PBEsol+DMFT predicts that an atomically thin sheet of rhombohedral Hf1 S6 V1 Zr1 (R3, no. 146) (1L) has an electronic heat capacity coefficient γ of 84.933 mJ/(mol K²).
PBEsol+DMFT predicts that the (110) surface of cubic Ga1 Mg1 Nb1 Os1 (F-43m, no. 216) (film thickness 6.6 Å) has an electronic heat capacity coefficient γ of 10.440 mJ/(mol K²).
PBEsol+DMFT predicts that orthorhombic Fe1 Ge4 Sm2 (Amm2, no. 38) has an electronic heat capacity coefficient γ of 19.579 mJ/(mol K²).
PBEsol+DMFT predicts that tetragonal Au2 Ti1 (I4/mmm, no. 139) ((100)-plane biaxial strain: +2.4%, cell clamped out of plane) has an electronic heat capacity coefficient γ of 9.354 mJ/(mol K²).